ramsdellite TiO2
functional: r2SCAN meta-GGA
rms atomic displacement of titanium per Cartesian direction at 0 K: 0.042 Å
rms atomic displacement of oxygen per Cartesian direction at 0 K: 0.054 Å

MnV2Se2S2 in C2/m, monoclinic
functional: r2SCAN meta-GGA
rms atomic displacement of manganese per Cartesian direction at 0 K: 0.051 Å
rms atomic displacement of vanadium per Cartesian direction at 0 K: 0.043 Å
rms atomic displacement of selenium per Cartesian direction at 0 K: 0.039 Å
rms atomic displacement of sulfur per Cartesian direction at 0 K: 0.049 Å

YMgIn in P-62m, hexagonal
functional: r2SCAN meta-GGA
rms atomic displacement of yttrium per Cartesian direction at 0 K: 0.042 Å
rms atomic displacement of magnesium per Cartesian direction at 0 K: 0.060 Å
rms atomic displacement of indium per Cartesian direction at 0 K: 0.039 Å

Cu4TiS4 in I-42m
functional: r2SCAN meta-GGA
rms atomic displacement of copper per Cartesian direction at 0 K: 0.051 Å
rms atomic displacement of titanium per Cartesian direction at 0 K: 0.039 Å
rms atomic displacement of sulfur per Cartesian direction at 0 K: 0.050 Å

Fe2VSi in Fm-3m
functional: r2SCAN meta-GGA
rms atomic displacement of iron per Cartesian direction at 0 K: 0.038 Å
rms atomic displacement of vanadium per Cartesian direction at 0 K: 0.037 Å
rms atomic displacement of silicon per Cartesian direction at 0 K: 0.045 Å

Y5ScN6 in C2/m, monoclinic
functional: r2SCAN meta-GGA
rms atomic displacement of yttrium per Cartesian direction at 0 K: 0.033 Å
rms atomic displacement of scandium per Cartesian direction at 0 K: 0.045 Å
rms atomic displacement of nitrogen per Cartesian direction at 0 K: 0.057 Å

NiRhTaO6 in P4_2nm, tetragonal
functional: r2SCAN+U
rms atomic displacement of nickel per Cartesian direction at 0 K: 0.038 Å
rms atomic displacement of rhodium per Cartesian direction at 0 K: 0.030 Å
rms atomic displacement of tantalum per Cartesian direction at 0 K: 0.031 Å
rms atomic displacement of oxygen per Cartesian direction at 0 K: 0.053 Å

langasite-type Ba3Co3(TeO6)(PO4)2
functional: r2SCAN+U
rms atomic displacement of barium per Cartesian direction at 0 K: 0.038 Å
rms atomic displacement of cobalt per Cartesian direction at 0 K: 0.044 Å
rms atomic displacement of phosphorus per Cartesian direction at 0 K: 0.042 Å
rms atomic displacement of tellurium per Cartesian direction at 0 K: 0.032 Å
rms atomic displacement of oxygen per Cartesian direction at 0 K: 0.062 Å

Hf3Zn3C in Fd-3m
functional: r2SCAN meta-GGA
rms atomic displacement of hafnium per Cartesian direction at 0 K: 0.029 Å
rms atomic displacement of zinc per Cartesian direction at 0 K: 0.042 Å
rms atomic displacement of carbon per Cartesian direction at 0 K: 0.053 Å

BiTaO4 in Pnna, orthorhombic
functional: r2SCAN meta-GGA
rms atomic displacement of bismuth per Cartesian direction at 0 K: 0.032 Å
rms atomic displacement of tantalum per Cartesian direction at 0 K: 0.027 Å
rms atomic displacement of oxygen per Cartesian direction at 0 K: 0.059 Å

CsZn4As3 in P4/mmm
functional: r2SCAN meta-GGA
rms atomic displacement of cesium per Cartesian direction at 0 K: 0.050 Å
rms atomic displacement of zinc per Cartesian direction at 0 K: 0.053 Å
rms atomic displacement of arsenic per Cartesian direction at 0 K: 0.046 Å

andalusite (Al2SiO5)
functional: r2SCAN meta-GGA
rms atomic displacement of aluminum per Cartesian direction at 0 K: 0.043 Å
rms atomic displacement of silicon per Cartesian direction at 0 K: 0.038 Å
rms atomic displacement of oxygen per Cartesian direction at 0 K: 0.051 Å